First-principles data

- Pb3Ba (No. 166): r2SCAN energy above hull 7 meV/atom, cohesive energy 3.12 eV/atom, states at Fermi level 0.49 per eV per atom, unenhanced Sommerfeld coefficient 4.64 mJ/(mol K²), density 9.20 g/cm³, formation energy with spin-orbit coupling -0.539 eV/atom [experiment: density = 9.62 g/cm³ (Mg3In type, single crystal, X-ray density, single-crystal X-ray diffraction), formation enthalpy = -42 kcal/mol (298 K)]
- Al3Ag8Sr3 (No. 12): r2SCAN energy above hull 58 meV/atom, cohesive energy 3.02 eV/atom, states at Fermi level 0.42 per eV per atom, unenhanced Sommerfeld coefficient 13.9 mJ/(mol K²), density 6.43 g/cm³
- PtNi2Ta (No. 119): r2SCAN energy above hull 0.0 meV/atom, cohesive energy 6.27 eV/atom, states at Fermi level 0.41 per eV per atom, unenhanced Sommerfeld coefficient 3.84 mJ/(mol K²), density 15.41 g/cm³, formation energy with spin-orbit coupling -0.539 eV/atom
- Zn3Ir2Ca4 (No. 12): r2SCAN energy above hull 50 meV/atom, cohesive energy 3.38 eV/atom, states at Fermi level 0.45 per eV per atom, unenhanced Sommerfeld coefficient 9.54 mJ/(mol K²), density 5.87 g/cm³, formation energy with spin-orbit coupling -0.367 eV/atom
- Cr4MgCu3O12 (No. 204): r2SCAN+U energy above hull 109 meV/atom, states at Fermi level 0.51 per eV per atom, unenhanced Sommerfeld coefficient 24.2 mJ/(mol K²), density 5.47 g/cm³
- Ag2Au7In2 (Immm): r2SCAN energy above hull 14 meV/atom, cohesive energy 3.26 eV/atom, states at Fermi level 0.29 per eV per atom, unenhanced Sommerfeld coefficient 7.6 mJ/(mol K²), density 14.52 g/cm³, formation energy with spin-orbit coupling -0.127 eV/atom
- SnWTi2 (No. 123): r2SCAN energy above hull 73 meV/atom, cohesive energy 5.37 eV/atom, states at Fermi level 0.37 per eV per atom, unenhanced Sommerfeld coefficient 3.48 mJ/(mol K²), density 9.70 g/cm³, formation energy with spin-orbit coupling -0.208 eV/atom
- YRhPt4 (Cmmm): r2SCAN energy above hull 29 meV/atom, cohesive energy 6.07 eV/atom, states at Fermi level 0.56 per eV per atom, unenhanced Sommerfeld coefficient 7.92 mJ/(mol K²), density 15.19 g/cm³, formation energy with spin-orbit coupling -0.676 eV/atom